Calculated properties

formula & space group & theory & result \\
\hline
trigonal Ba$_{3}$STe$_{2}$ & #164 & optB88-vdW & unit cell volume 238.9 Å³; number of formula units Z 1 \\
Sc2GaAl2N5 & I-4m2 & PBEsol & unit cell volume (20 atoms) 241.9 Å³; volume per atom 12.10 Å³ \\
NaScBi2Sb2 & Pm & PBE & unit-cell volume (Z = 1) 169.3 Å³ \\
monoclinic Bi$_{4}$Sb$_{2}$Se$_{9}$ & #8 & rev-vdW-DF2 & unit-cell volume 851.3 Å³; number of atoms in the cell 30 \\
P2-sodium cobalt oxide & - & r2SCAN & unit cell volume (8 atoms) 74.64 Å³ \\
tetragonal La$_{3}$Fe$_{2}$Si$_{2}$N$_{3}$ & #139 & r2SCAN & volume of the unit cell 324.2 Å³; number of atoms in the cell 20 \\
monoclinic Cd$_{5}$ZnS$_{6}$ & #12 & r2SCAN & conventional cell volume (Z = 2) 477.6 Å³; volume per atom 19.90 Å³ \\
tetragonal RhPtCu$_{4}$ & #123 & HISS & unit cell volume 76.44 Å³; number of formula units Z 1; volume per atom 12.74 Å³ \\
trigonal WMo$_{2}$S$_{2}$Te$_{4}$ & #156 & vdW-DF2 & cell volume V 239.4 Å³; number of atoms in the cell 9; volume per atom 26.60 Å³ \\
orthorhombic SrCaGa$_{2}$ & #38 & PET-OMat-S (machine-learned potential) & volume of the conventional unit cell 230.5 Å³; number of formula units Z 2 \\
NiWO4 & P2/c & r2SCANh & volume of the conventional unit cell (Z = 2) 126.8 Å³; volume per atom 10.57 Å³ \\
Ni3Ti-type TiPt$_{3}$ & - & MEAM (force field) & unit cell volume 245.3 Å³; number of formula units Z 4; volume per atom 15.33 Å³ \\
monoclinic Cs$_{2}$CuH$_{4}$F$_{10}$ & #14 & r2SCAN & cell volume 492.0 Å³; number of formula units Z 2 \\
LiMgBN2 & I-4m2 & r2SCAN & unit cell volume (Z = 2) 125.9 Å³ \\
TiSiO4 & Imm2 & PBEsol & volume of the unit cell (24 atoms) 508.2 Å³ \\
rhombohedral K$_{3}$(BH$_{4}$)(B$_{12}$H$_{12}$) & #146 & r2SCAN & unit cell volume (hexagonal axes) 973.4 Å³; number of formula units Z 3 \\